DFT results

1. orthorhombic Mg3Ir2P2 (Cmcm): r2SCAN average volume of magnesium atoms by Bader partitioning 5.9 Å³, average volume of iridium atoms by Bader partitioning 27.9 Å³, average volume of phosphorus atoms by Bader partitioning 20.3 Å³
2. hexagonal TmAgSn (P-62m): r2SCAN average volume of thulium atoms by Bader partitioning 17.4 Å³, average volume of silver atoms by Bader partitioning 22.3 Å³, average volume of tin atoms by Bader partitioning 28.7 Å³
3. monoclinic MoO2ICl (Cc): r2SCAN+rVV10 average volume of molybdenum atoms by Bader partitioning 10.3 Å³, average volume of oxygen atoms by Bader partitioning 14.3 Å³, average volume of iodine atoms by Bader partitioning 42.2 Å³, average volume of chlorine atoms by Bader partitioning 31.1 Å³
4. rhombohedral Sc4NiRu2In (R-3m): r2SCAN average volume of scandium atoms by Bader partitioning 10.8 Å³, average volume of nickel atoms by Bader partitioning 19.8 Å³, average volume of ruthenium atoms by Bader partitioning 26.4 Å³, average volume of indium atoms by Bader partitioning 24.0 Å³